- GeSb₂Se₄(0001) in R3m: r2SCAN+rVV10 (remark: from the mean of two unlike faces; a learned potential puts a cut that couldn't be used 0.08 J/m² lower) surface semilocal electron affinity 4.26 eV, surface semilocal ionisation energy 4.50 eV